Mg2CuCd (Fm-3m) by PBEsol -> unit cell volume (16 atoms) 281.3 Å³
BaSr3Ti4O12 (Amm2) by rigid-ion Morse (force field) -> unit cell volume 490.5 Å³, number of formula units Z 2
BaAg2InSe4 (I-42m) by r2SCAN+rVV10 -> unit cell volume (Z = 2) 428.3 Å³, volume per atom 26.77 Å³
pyrochlore Tl2Nb2O7 by r2SCAN -> unit cell volume (Z = 8) 1200 Å³
HgZnSe2 (P3m1) by Stillinger-Weber (force field) -> unit cell volume 404.5 Å³, number of atoms in the cell 16
Lu2Sc3Cu5Ge5 (R3m) by r2SCAN -> unit cell volume (hexagonal axes) 768.1 Å³, number of atoms in the cell 45
B19 WIr (Pmma) by r2SCAN -> unit cell volume 59.80 Å³, number of atoms in the cell 4
PbLu6Bi9Te24 (R3m) by r2SCAN+rVV10 -> unit cell volume (hexagonal axes, Z = 3) 4078 Å³
MnFe5Ni2 (P4/mmm) by r2SCAN -> unit cell volume 189.3 Å³, number of atoms in the cell 16
Ag2Se (Fm-3m) by PET-OMAD-S (machine-learned potential) -> unit cell volume (12 atoms) 248.4 Å³
rock-salt HgS (Fm-3m) by PET-OMat-S (machine-learned potential) -> unit cell volume 173.7 Å³, number of formula units Z 4
Fr2Ga2P2O (C2/m) by r2SCAN+D3(BJ)-ATM -> unit cell volume (14 atoms) 358.4 Å³
Ni4ZrTi3 (I4/mmm) by r2SCAN -> unit cell volume 452.0 Å³, number of formula units Z 4
tetragonal AgInS2 by r2SCAN -> unit cell volume 393.9 Å³, number of formula units Z 4
MgLa3N (Pmmm) by PBEsol -> unit cell volume (Z = 1) 134.0 Å³
MgHgZnS3 (Pmm2) by PBEsol -> unit cell volume 266.8 Å³, number of atoms in the cell 12, volume per atom 22.24 Å³